First-principles data

Sc2Fe3Al9 (space group C2/c)
functional: r2SCAN
states at the Fermi level: 0.46 per eV per atom

rhombohedral ZnAuCu2Y4 (space group R-3m)
functional: r2SCAN
states at the Fermi level: 0.58 per eV per atom

monoclinic Pt2CaBa3O9 (space group C2/c)
functional: r2SCAN
states at the Fermi level: 0.44 per eV per atom

hexagonal Ga3RhSr (space group P63/mmc)
functional: r2SCAN
states at the Fermi level: 0.58 per eV per atom

orthorhombic In5Co2Sr (space group Immm)
functional: r2SCAN
states at the Fermi level: 0.29 per eV per atom

Ba2SrCa6 (space group C2/m)
functional: r2SCAN
states at the Fermi level: 0.79 per eV per atom

Zr3Co2Ru (space group P4/mmm)
functional: r2SCAN
states at the Fermi level: 0.46 per eV per atom

La2Pt4Ge3P (space group P-4m2)
functional: r2SCAN
states at the Fermi level: 0.57 per eV per atom